Simulation summary

We ran DFT-r2SCAN on Ag2PdCr2S6 (silver palladium chromium sulfide) (space group C2/m, no. 12) (for T = 600 K) and found that its κL,a is 2.8 W/m·K, its κL along b is 2.6 W/m·K and its κL,c is 1.9 W/m·K.

We ran r2SCAN+rVV10 on Pb2PdCl6 (lead palladium chloride) (space group P21/c, no. 14) (for T = 300 K) and found that its κL,a is 0.68 W/m·K, its κL along b is 0.60 W/m·K and its κL,c is 0.61 W/m·K.

When Ca5In2Sb6 (space group Pbam) (at 600 K) is calculated with r2SCAN+rVV10, the phononic part of the thermal conductivity is 0.76 W/m·K, the kL (no isotope scattering) is 0.77 W/m·K, the κL at 100 nm grain size is 0.67 W/m·K, the phonon thermal diffusivity is 0.56 mm²/s, the constant-volume heat capacity is 1.36 MJ/(m³ K) and the heat-capacity-weighted relative anharmonic linewidth (% of phonon frequency) is 4.7.

We ran DFT-r2SCAN on Sr2ZnS3 (strontium zinc sulfide) (space group Pnma, no. 62) (for T = 600 K) and found that its phononic part of the thermal conductivity is 1.1 W/m·K, its kL (no isotope scattering) is 1.1 W/m·K, its κL at 100 nm grain size is 0.97 W/m·K, its phonon thermal diffusivity is 0.64 mm²/s, its constant-volume heat capacity is 1.72 MJ/(m³ K) and its heat-capacity-weighted relative anharmonic linewidth (% of phonon frequency) is 4.7.